At the r2SCAN shifted to the HSE06 gap level, monoclinic IrRb2Te3O12 [No. 12] shows a theoretical absorption onset relative to the band gap of 0.25 eV, an optical absorption edge at 10 μm⁻¹ (direct transitions only) of 1.79 eV, a direct absorption coefficient at 589 nm of 2.6 per μm and an ideal solar cell efficiency for a 0.5 μm thick absorber with direct absorption only of 22.4 %.

According to r2SCAN+rVV10 shifted to the HSE06 gap, monoclinic bismuth telluride (Bi2Te3) [No. 12] has a theoretical absorption onset relative to the band gap of 0.28 eV, an optical absorption edge at 10 μm⁻¹ (direct transitions only) of 1.50 eV, a direct absorption coefficient at 589 nm of 67 per μm and an ideal solar cell efficiency for a 0.5 μm thick absorber with direct absorption only of 23.5 %.

According to r2SCAN shifted to the HSE06 gap with spin–orbit coupling, trigonal IrSeCl [No. 156] has a theoretical absorption onset relative to the band gap of 0.04 eV, an optical absorption edge at 10 μm⁻¹ (direct transitions only) of 2.60 eV, a direct absorption coefficient at 589 nm of 0.00 per μm and an ideal solar cell efficiency for a 0.5 μm thick absorber with direct absorption only of 17.1 %.

According to r2SCAN shifted to the HSE06 gap, hexagonal KAmO5C [No. 194] has a theoretical absorption onset relative to the band gap of 0.16 eV, an optical absorption edge at 10 μm⁻¹ (direct transitions only) of 2.62 eV, a direct absorption coefficient at 589 nm of 0.00 per μm and an ideal solar cell efficiency for a 0.5 μm thick absorber with direct absorption only of 9.1 %.

At the r2SCAN+rVV10 shifted to the HSE06 gap level, monoclinic ZrSeS2 [No. 11] shows a theoretical absorption onset relative to the band gap of 0.50 eV, an optical absorption edge at 10 μm⁻¹ (direct transitions only) of 2.45 eV, a direct absorption coefficient at 589 nm of 8.2 per μm and an ideal solar cell efficiency for a 0.5 μm thick absorber with direct absorption only of 18.9 %.

According to r2SCAN+rVV10 shifted to the HSE06 gap, rhombohedral TeSe2 [No. 166] has a theoretical absorption onset relative to the band gap of 0.63 eV, an optical absorption edge at 10 μm⁻¹ (direct transitions only) of 1.55 eV, a direct absorption coefficient at 589 nm of 39 per μm and an ideal solar cell efficiency for a 0.5 μm thick absorber with direct absorption only of 8.0 %.

At the r2SCAN+rVV10 shifted to the HSE06 gap level, hexagonal KCsPo2 [No. 187] shows a theoretical absorption onset relative to the band gap of 1.17 eV, an optical absorption edge at 10 μm⁻¹ (direct transitions only) of 2.59 eV, a direct absorption coefficient at 589 nm of 0.95 per μm and an ideal solar cell efficiency for a 0.5 μm thick absorber with direct absorption only of 8.2 %.

At the r2SCAN+U+rVV10 shifted to the HSE06 gap level, monoclinic SnTiInCl6 [No. 5] shows a theoretical absorption onset relative to the band gap of 0.18 eV, an optical absorption edge at 10 μm⁻¹ (direct transitions only) of 3.39 eV, a direct absorption coefficient at 589 nm of 0.00 per μm and an ideal solar cell efficiency for a 0.5 μm thick absorber with direct absorption only of 7.5 %.

According to r2SCAN shifted to the HSE06 gap, triclinic IrP2O7 [No. 2] has a theoretical absorption onset relative to the band gap of 0.04 eV, an optical absorption edge at 10 μm⁻¹ (direct transitions only) of 1.85 eV, a direct absorption coefficient at 589 nm of 22 per μm and an ideal solar cell efficiency for a 0.5 μm thick absorber with direct absorption only of 22.5 %.

At the r2SCAN+rVV10 shifted to the HSE06 gap level, monoclinic USe2Br2 [No. 12] shows a theoretical absorption onset relative to the band gap of 0.13 eV, an optical absorption edge at 10 μm⁻¹ (direct transitions only) of 2.88 eV, a direct absorption coefficient at 589 nm of 0.00 per μm and an ideal solar cell efficiency for a 0.5 μm thick absorber with direct absorption only of 13.2 %.

At the r2SCAN+rVV10 shifted to the HSE06 gap level, Rb2BaPa2S7 [I4/mmm] shows a theoretical absorption onset relative to the band gap of 0.56 eV, an optical absorption edge at 10 μm⁻¹ (direct transitions only) of 2.76 eV, a direct absorption coefficient at 589 nm of 0.00 per μm and an ideal solar cell efficiency for a 0.5 μm thick absorber with direct absorption only of 7.9 %.

According to r2SCAN+rVV10 shifted to the HSE06 gap, monoclinic Ag2KCs3As2 [No. 6] has a theoretical absorption onset relative to the band gap of 0.25 eV, an optical absorption edge at 10 μm⁻¹ (direct transitions only) of 2.33 eV, a direct absorption coefficient at 589 nm of 3.0 per μm and an ideal solar cell efficiency for a 0.5 μm thick absorber with direct absorption only of 23.2 %.